{"formula": "ordered AlAs₀.₅Sb₀.₅", "sg": "R3m", "xc": "DFT-LDA", "cell volume (hexagonal axes, 12 atoms) [Å³]": 306.7}
{"formula": "antifluorite Li₂Se", "xc": "PET-OMAD-S (machine-learned potential)", "cell volume (12 atoms) [Å³]": 210.4, "volume per atom [Å³]": 17.53}
{"formula": "Mn₂YGeSi", "sg": "I4mm", "xc": "GGA-PBEsol", "cell volume [Å³]": 155.8, "number of atoms in the cell": 10}
{"formula": "CsHAs2MoO9", "sg": "P21/c", "xc": "GGA-PBEsol", "cell volume (56 atoms) [Å³]": 938.3, "volume per atom [Å³]": 16.75}
{"formula": "ε-Ni₃N", "xc": "GGA-PBEsol", "cell volume (8 atoms) [Å³]": 75.88}
{"formula": "rhombohedral Ca₃SiO₅", "sg": "R3m", "xc": "r²SCAN", "cell volume (hexagonal axes, Z = 9) [Å³]": 1103}
{"formula": "CdCu₂GeS₂Te₂", "sg": "P1", "xc": "PBEsol+D3(BJ)", "cell volume [Å³]": 180.6, "number of formula units Z": 1}
{"formula": "Zn₄HfSc₃", "sg": "P4/mmm", "xc": "r²SCAN", "cell volume (Z = 1) [Å³]": 145.9}